DFT results

With r2SCAN, we obtain for Sr<sub>4</sub>PdIn<sub>3</sub> intermetallic (Pmm2) a reflectance at a wavelength of 450 nm of 46 %, a reflectance at a wavelength of 550 nm of 47 %, a reflectance at a wavelength of 633 nm of 60 % and a reflectance at a wavelength of 650 nm of 60 %.
Calculations on Y4GaTe2S (P2/m) with r2SCAN+rVV10 yield a reflectance at a wavelength of 450 nm of 29 %, a reflectance at a wavelength of 550 nm of 30 %, a reflectance at a wavelength of 633 nm of 34 % and a reflectance at a wavelength of 650 nm of 35 %.
With r2SCAN, we obtain for Y<sub>3</sub>TaPt<sub>12</sub> intermetallic (P4/mmm) a reflectance at a wavelength of 450 nm of 62 %, a reflectance at a wavelength of 550 nm of 60 %, a reflectance at a wavelength of 633 nm of 56 % and a reflectance at a wavelength of 650 nm of 55 %.
With r2SCAN, we obtain for Sc4Se3S (Cmmm) a reflectance at a wavelength of 450 nm of 9 %, a reflectance at a wavelength of 550 nm of 50 %, a reflectance at a wavelength of 633 nm of 60 % and a reflectance at a wavelength of 650 nm of 61 %.
With r2SCAN, we obtain for the calcium ruthenium boride CaRu<sub>2</sub>B<sub>2</sub> (C2/c) a reflectance at a wavelength of 450 nm of 45 %, a reflectance at a wavelength of 550 nm of 45 %, a reflectance at a wavelength of 633 nm of 45 % and a reflectance at a wavelength of 650 nm of 45 %.
Calculations on the strontium calcium copper silicide SrCaCuSi<sub>3</sub> (Fmmm) with r2SCAN yield a reflectance at a wavelength of 450 nm of 44 %, a reflectance at a wavelength of 550 nm of 39 %, a reflectance at a wavelength of 633 nm of 38 % and a reflectance at a wavelength of 650 nm of 38 %.
With r2SCAN, we obtain for Sc2RhZn16 (R3m) a reflectance at a wavelength of 450 nm of 55 %, a reflectance at a wavelength of 550 nm of 55 %, a reflectance at a wavelength of 633 nm of 56 % and a reflectance at a wavelength of 650 nm of 56 %.
Calculations on WTeS (F-43m) with r2SCAN yield a reflectance at a wavelength of 450 nm of 31 %, a reflectance at a wavelength of 550 nm of 31 %, a reflectance at a wavelength of 633 nm of 26 % and a reflectance at a wavelength of 650 nm of 24 %.